Computed values

Compound & Case & Functional & Result \\
\hline
monolayer α-In2Se3 (octahedral In down) on Ru(0001) & - & r²SCAN+rVV10 & unrelaxed interfacial cleavage energy 2.069 J m-2; interfacial spacing 2.22 Å; WF of the contact 5.170 eV; vacuum-level shift ΔE_vac upon sheet adsorption -1.095 eV \\
6H-perovskite Ba3ZnRu2O9 & evaluated at temperature T = 300 K & DFT-r2SCAN & percentage ratio of third-order to harmonic forces under classical thermal sampling 17; percentage contribution of four-phonon processes to the scattering of heat-carrying phonons 9; coherences' conductivity κC as a percentage of total lattice thermal conductivity 13 \\